DFT results

We ran r2SCAN+rVV10 on TaGaSeCl4 (C2) and found that its conventional cell volume is 366.5 Å³ and its number of atoms in the cell is 14. We ran DFT-PBE on CaCuTiO4 (I4mm) and found that its conventional cell volume (Z = 2) is 156.8 Å³. We ran BEEF-vdW on Sr2PbO4 (I4/mmm) and found that its conventional cell volume is 239.0 Å³ and its number of formula units Z is 2. We ran SCAN+rVV10 on PdS2Br6 (P-1) and found that its conventional cell volume (9 atoms) is 253.7 Å³. When Al2In4SbAs4P (P1) is calculated with SevenNet-0 (machine-learned potential), the conventional cell volume (12 atoms) is 334.4 Å³. We ran DFT-PBEsol on BiIn2GaS6 (P2_1/m) and found that its conventional cell volume (Z = 2) is 462.9 Å³. When Li2MgO2 (P-3m1) is calculated with DFT (r2SCAN), the conventional cell volume is 42.10 Å³ and the number of formula units Z is 1. When LaAu4Ag2 (I4/mmm) is calculated with SG4, the conventional cell volume is 271.7 Å³ and the number of formula units Z is 2. When CsRb2KV2O7 (C2/m) is calculated with DFT (r2SCAN), the conventional cell volume (26 atoms) is 509.6 Å³. We ran r2SCAN+U on BaMo2O2(P2O7)2 (P2_1/c) and found that its conventional cell volume (Z = 2) is 614.1 Å³. We ran DFT (r2SCAN) on In7AlP6Sb2 (Pm) and found that its conventional cell volume (16 atoms) is 434.8 Å³. We ran hybrid DFT (HSE06) on MoSi2-type Ti2Zn and found that its conventional cell volume is 96.99 Å³ and its number of formula units Z is 2.